{"compound": "amorphous Hf55Si35Al10 oxynitride with 38% N", "method": "r2SCAN with HSE06's shift", "remark": "a learned potential made the glass", "calculated Tauc bandgap Eg [eV]": 4.027, "n(633 nm)": 2.124}
{"compound": "cubic SrTl(110)/monoclinic SrNb2O6(010) stack", "method": "r2SCAN+rVV10 with HSE06 band edges", "remark": "this method failed a lab check: a barrier's change between two metals on one substrate", "n-type Schottky barrier [eV]": 0.252, "p-type Schottky barrier [eV]": 4.26}
{"compound": "LaO4Sr(110) surface", "space_group": "Cm", "system": "top layer O, then O and Sr", "method": "DFT (r2SCAN)", "workfunction [eV]": 4.82}
{"compound": "titanium nickel antimonide (Ti2NiSb)", "space_group": "P21/m", "method": "DFT (r2SCAN)", "number of 5p electrons per antimony atom in filled states": 3.9, "Sb 5p-band center vs. EF (occupied states) [eV]": -3.91}
{"compound": "francium iron sulfide (FrFeS2)", "space_group": "C2/c", "method": "r2SCAN+rVV10", "NN Fe–S separation [Å]": 2.23, "NN Fr–S separation [Å]": 3.61}
{"compound": "O9Rb2Si3U", "space_group": "P63/m", "method": "r2SCAN+U", "formation energy [eV per atom]": -3.10}
{"compound": "Co2Pd2Pt intermetallic", "space_group": "I4mm", "method": "PBEsol+DMFT", "largest long-lived d-shell local moment in the paramagnetic state [Bohr magnetons]": 1.469, "maximum instantaneous local moment of a d shell [Bohr magnetons]": 1.860, "effective mass enhancement": 3.083}
{"compound": "Mg8Ag2In intermetallic", "space_group": "Imm2", "method": "DFT (r2SCAN)", "unscreened Drude plasma energy [eV]": 5.52, "minimum unscreened plasma energy over polarizations [eV]": 5.05, "lowest volume plasmon energy Ep [eV]": 10.70, "plasmonic quality factor −ε1/ε2 at 633 nm": 1.3, "solar-weighted absorptance of an optically thick sample [%]": 21, "daylight transmittance of a 10 nm film [%]": 18}
{"compound": "titanium tantalum oxide (TiTaO4)", "space_group": "P21/c", "method": "r2SCAN+U and HSE06", "highest polar longitudinal optical phonon frequency [cm-1]": 821}
{"compound": "Ba3Si2As4", "space_group": "C2/c", "method": "r2SCAN and r2SCAN+rVV10", "static k value": 18.1}
{"compound": "Au2BrIK4", "space_group": "P2/m", "method": "r2SCAN+rVV10", "b-axis electron effective mass [m_0]": 0.37, "electron effective mass me* at 2° from a [m_0]": 0.49, "effective electron mass at 2° to the ab-plane normal [m_0]": 0.99}
{"compound": "NbO/SiGe(110) interface", "method": "DFT (r2SCAN)", "interfacial energy [J/m²]": 0.34}
{"compound": "TiAgAuIn", "space_group": "I-4m2", "method": "DFT (r2SCAN)", "modulus of elasticity in shear [GPa]": 30.6, "Young's modulus [GPa]": 84.5, "negative ratio of transverse to axial strain": 0.38, "crystallographic density Dx [g/cc]": 10.7, "K [GPa]": 118, "universal elastic anisotropy index": 7.7}
{"compound": "Cd3Se2Te", "space_group": "Imm2", "method": "B3LYP", "calculated bandgap [eV]": 1.37}
{"compound": "copper indium aluminum sulfide (Cu2InAlS4)", "space_group": "I-4", "system": "Cu_In center, optimal growth conditions for forming the defect", "method": "r2SCAN with HSE06 band edges", "formation energy at the VBM for charge state -2 [eV]": 2.87}
{"compound": "15R-zinc(II) sulfide", "system": "+1.5% uniaxial deformation along [0001]", "method": "PET-OMat-S (machine-learned potential)", "ΔE vs. the undeformed cell [meV atom⁻¹]": 1.680, "uniaxial stress (tension positive) [GPa]": 1.768}
{"compound": "La2Ti2O7", "space_group": "P21", "system": "O vacancy, site 2a at 0.4 0.76 0.06, in the growth that favours it most", "method": "r2SCAN with HSE06 band edges", "remark": "further charges may be stable", "formation energy at the VBM for charge state +2 [eV]": -5.96, "formation energy at the VBM for charge state +1 [eV]": -2.14, "formation energy at the VBM for charge state 0 [eV]": 1.89}
{"compound": "AsI3S24", "space_group": "R3m", "method": "r2SCAN+rVV10", "bulk modulus B0 [GPa]": 12}
{"compound": "rubidium thulium oxide (RbTmO2)", "space_group": "R-3m", "system": "vanadium on the thulium site, optimal growth conditions for forming the defect", "method": "r2SCAN with HSE06 band edges", "formation energy at the VBM for charge state +2 [eV]": -2.66, "formation energy at the VBM for charge state +1 [eV]": -0.57, "formation energy at the VBM for charge state 0 [eV]": 2.29, "formation energy at the VBM for charge state -1 [eV]": 6.14}
{"compound": "Hf3Ni4Si4", "space_group": "Immm", "method": "DFT (r2SCAN)", "bulk modulus B0 [GPa]": 189}
{"compound": "In2SSe", "system": "2D sheet", "method": "DFT (PBEsol)", "remark": "doubtful", "E_vac − E_VBM [eV]": 6.10}
{"compound": "rubidium terbium silver telluride (RbTb2Ag3Te5)", "space_group": "Cmcm", "method": "r2SCAN+rVV10", "conduction-band effective mass [m_0]": 0.51}
{"compound": "V2MnPd8 intermetallic", "space_group": "C2/m", "system": "(001) facet, 11.7 Å thick film", "method": "hybrid DFT (HSE06)", "remark": "doubtful: it includes the strain energy of another functional's geometry", "E_surf [J/m²]": 1.66}
{"compound": "potassium lithium plutonium oxide (KLiPu2O4)", "space_group": "Cmcm", "method": "r2SCAN+U", "energy above hull (E_hull) [meV atom⁻¹]": 10, "crystallographic density Dx [g/cc]": 7.93}